compound; space group; case; theory; result
ferrobustamite (Ca₅FeSi₆O₁₈); -; at 300 K; r²SCAN+U; "κ_lat 3.3 W m-1 K-1; isotope-pure lattice thermal conductivity (LTC) 3.3 W m-1 K-1; lattice contribution to the thermal conductivity with 100 nm grains 2.6 W m-1 K-1; lattice thermal diffusivity (D_lat) 1.5 mm²/s; constant-volume heat capacity 2.20 MJ/(m³ K); anharmonic linewidth/frequency (heat-capacity-weighted, %) 3.0"
rutile-type vanadium difluoride; -; at 600 K; r²SCAN+U; "κ_lat 6.0 W m-1 K-1; isotope-pure lattice thermal conductivity (LTC) 6.0 W m-1 K-1; lattice contribution to the thermal conductivity with 100 nm grains 5.2 W m-1 K-1; lattice thermal diffusivity (D_lat) 1.9 mm²/s; constant-volume heat capacity 3.16 MJ/(m³ K); anharmonic linewidth/frequency (heat-capacity-weighted, %) 3.7"
monoclinic FrAuSiS₃; #12; at 600 K; r²SCAN+rVV10; "lattice thermal conductivity κ_L in the a direction 0.37 W m-1 K-1; b-axis lattice thermal conductivity 0.37 W m-1 K-1; lattice thermal conductivity κ_l in the c direction 0.58 W m-1 K-1"
triclinic Y₂Cu(SO₄)₂(TeO₃)₂; #2; at 300 K; r²SCAN; "lattice thermal conductivity κ_L in the a direction 2.8 W m-1 K-1; b-axis lattice thermal conductivity 1.9 W m-1 K-1; lattice thermal conductivity κ_l in the c direction 2.1 W m-1 K-1"